Pd2LiSi [No. 225]; LDA; volume of the unit cell 197.0 Å³; number of atoms in the cell 16